First-principles data

We ran B3LYP on beta-MnS (remark: in its own antiferromagnetic order) and found that its magnetic moment is 0.0 μB/atom. When In₂CrZr₃C₂ (space group P3m1) is calculated with AM05, the magnetic moment is 0.2 μB/atom. When Ni₃Ag₇ (space group C2/m) is calculated with DFT (PBEsol), the magnetic moment is 0.1 μB/atom. When WCsOF₆ (space group Cm) is calculated with r²SCAN+rVV10, the magnetic moment is 0.0 μB/atom.